According to r²SCAN+D4, Mo7CS16 (Cm) has a computed E_g of 0.26 eV.
At the DFT (r2SCAN) level, BeSO4 (I-4) shows a self-trapping energy E_ST of an electron polaron on a metal or metalloid atom of 0.00 eV.
At the hybrid DFT (HSE06) level, Rb3DyV2O8 (P-3m1) (remark: 4f levels left out) shows a computed E_g of 4.98 eV.
At the DFT (r2SCAN) level, TiIr2Ga (Fm-3m) (on the lattice of MnIr2Ga) (remark: doubtful) shows a frequency of the lowest Γ-point optical mode (negative values denote imaginary frequencies) of -35.22 cm^-1.
According to r²SCAN with HSE06 band edges, the Vac_{O} defect in Ag2SeO3 (silver selenite) (P21/c) (crystallographic site 4e, x/a = 0.31, y/b = 0.22, z/c = 0.81) (remark: further charges may be stable; From another starting structure this defect rearranged the whole cell, so a lower form exists, its energies are upper limits, and its levels may be wrong) has a charge-state transition level (+2/+1) referenced to the VBM of 1.03 eV, a charge-state transition level (+2/+1) under the CBM of 2.32 eV, a charge-state transition level (+1/0) referenced to the VBM of 1.47 eV and a charge-state transition level (+1/0) under the CBM of 1.88 eV.
According to r²SCAN+rVV10, 193Ir Mössbauer spectroscopy of Sr6IrN (C2/m) has an Ir isomer shift δ (vs. Ir metal) of 2.82 mm/s.
At the DFT (r2SCAN) level, CaBiO3(001) surface (P21/c) (terminated by O over O and 2 Bi, from the bulk band edges) shows a surface ionization potential of 4.91 eV.
According to PET-OMat-S (machine-learned potential), Sr3Rh7Cu2 (R-3m) has an elastic constant C44 of 42.41 GPa, a ν (Hill average) of 0.332, a longitudinal sound speed in the polycrystalline material of 4.473 km/s, a polycrystalline transverse sound velocity of 2.241 km/s and a θ_D^el of 284.4 K.
At the r²SCAN shifted to the HSE06 gap level, MgTiPt2Sb2 (I-42d) shows a refractive index in the long-wavelength limit of 4.23, an ε_∞ of 17.9, a n at 589 nm of 4.70, an optical anisotropy Δn in the long-wavelength limit of 0.023, a double refraction for 589 nm light of 0.085 and a photon energy hν at the 1 per micron onset of direct absorption of 1.07 eV.
According to DFT (PBEsol), Rb3YBr6 (R-3) (remark: without LO-TO splitting) has a highest Γ-point phonon frequency of 187 cm^-1.
At the r²SCAN+rVV10 level, La8GeSe4S3 (R-3m) shows a Drude plasma frequency of 3.30 eV, a root-mean-square Fermi velocity of 5.14 ×10⁵ m/s, an electrical resistivity times electron MFP of 24.7 ×10⁻¹⁶ Ω m², a plasma frequency along the direction where it is lowest of 2.74 eV, a Drude plasma energy (maximum over directions) of 3.55 eV and a resistivity–mean free path product along the best axis of 21.7 ×10⁻¹⁶ Ω m².
According to hybrid DFT (HSE06), the Zn_{In}-H_{i} associate in zinc-blende indium phosphide has a spin magnetic moment in the 0 charge state of 0 μ_B.
At the DFT (r2SCAN) level, the (100) surface of L12 ScIr3 (Pm-3m) (ending in ScIr over 2 Ir and, on the other side, ending in 2 Ir over ScIr) shows a surface energy γ̄ (mean of top and bottom surfaces) of 2.80 J/m2 and a mean tensile surface stress averaged over in-plane directions of 3.1 N/m.
At the BEEF-vdW level, Al3N2P (P3m1) shows an elastic constant C33 of 316.5 GPa, an elastic constant C44 of 59.66 GPa, a ν (Hill average) of 0.269, an empirical Vickers hardness estimate of 10.34 GPa, a longitudinal sound speed in the polycrystalline material of 8.696 km/s and a polycrystalline transverse sound velocity of 4.892 km/s.
According to r²SCAN+rVV10, La6MgGe2Se14 (P3) has a m_e* of 0.88 m₀.
At the DFT (r2SCAN) level, Al5P3Se3 (Pmm2) shows a powder d_eff of 12.5 pm/V, a maximum SHG coefficient d for parallel pump and harmonic polarizations of 17.5 pm/V and a Miller's delta of 0.081 pm/V.
According to r²SCAN+rVV10, an Ag(100) [Fm-3m]/GeO2(100) [P42/mnm] junction (remark: this method failed a lab check: work of separation) has a work of separation W_sep of 0.75 J/m2.
According to DFT (r2SCAN), Au6ZnGa2 (C2/m) has an orbital-resolved DOS at E_F for Au 5d (eV⁻¹ per Au atom) of 0.083, an orbital-resolved DOS at E_F for Zn 3d (eV⁻¹ per Zn atom) of 0.007, an orbital-resolved DOS at E_F for Ga 4s (eV⁻¹ per Ga atom) of 0.13 and an orbital-resolved DOS at E_F for Ga 4p (eV⁻¹ per Ga atom) of 0.33.
According to DFT (r2SCAN), RhPt2Cu5 (I4/mmm) has an imaginary part of the interband dielectric function at 0.5 eV of 121, an imaginary part of the interband dielectric function at 0.75 eV of 58, an imaginary part of the interband dielectric function at 1 eV of 38, an imaginary part of the interband dielectric function at 1.25 eV of 27, an imaginary part of the interband dielectric function at 1.5 eV of 22 and an imaginary part of the interband dielectric function at 2 eV of 16.
At the DFT (r2SCAN) level, Na3Tm3ZrS8 (R-3m) shows a hole effective mass m_h* in the (001) plane of 0.60 m₀ and a c-axis hole mass m_h,c of 6.5 m₀.
According to DFT (r2SCAN), Y6Si2C (P21/c) has a ΔH_f of -0.59 eV/atom.
At the r²SCAN shifted to the HSE06 gap level, Cs3PtO4 (I4/mmm) shows a computed blueshift of the absorption onset from the bandgap of 0.05 eV, a photon energy hν at the 10 per micron onset of direct absorption of 2.35 eV, an α_dir(589 nm) of 0.79 per μm and a theoretical maximum power conversion efficiency of a 0.5 μm thick solar cell from direct absorption of 17.1 %.
According to rSCAN, SrZrIrAl (F-43m) has a ΔH_f of -0.23 eV/atom.
According to DFT (r2SCAN), La2MgPtO6 (R-3) has a mean La Bader volume of 17.7 Å³, a mean Mg Bader volume of 4.3 Å³, a mean Pt Bader volume of 11.8 Å³ and a mean O Bader volume of 12.0 Å³.
According to r²SCAN+rVV10, Zr2TiSe6 (C2/m) has a nearest-neighbour bond length d(Ti–Se) of 2.57 Å and a nearest-neighbour bond length d(Zr–Se) of 2.66 Å.
At the r²SCAN+D4 level, TbGeSe3 (R-3) shows an energy of exfoliation of 13.3 meV Å⁻² and a non-dispersion part of the exfoliation energy of 3.9 meV Å⁻².
According to DFT (r2SCAN), RuCoAl (Cmcm) (under biaxial strain of -0.8% in the (001) plane) has a frequency of the lowest Γ-point optical mode (negative values denote imaginary frequencies) of 52.42 cm^-1.
According to DFT (r2SCAN), Sc3Pt (Cmcm) has a Drude plasma frequency of 2.20 eV, a root-mean-square Fermi velocity of 2.19 ×10⁵ m/s, an electrical resistivity times electron MFP of 24.5 ×10⁻¹⁶ Ω m², a plasma frequency along the direction where it is lowest of 1.16 eV, a Drude plasma energy (maximum over directions) of 2.63 eV and a resistivity–mean free path product along the best axis of 18.0 ×10⁻¹⁶ Ω m².
At the hybrid DFT (HSE06) level, PbY2Te4 (P2/m) shows a computed E_g of 1.72 eV.
At the hybrid DFT (HSE06) level, the (11-20) surface of Mn6CN2 (P-31m) (7.1 Å film) (remark: doubtful: it includes the strain energy of another functional's geometry) shows an E_surf of 1.22 J/m2.
According to r²SCAN+rVV10, HoZrSb (I4/mmm) has a DOS(E_F) of 0.93 per eV per atom.
According to DFT (r2SCAN), HgMg3Se4 (P-43m) has a low-frequency dielectric constant of 9.4.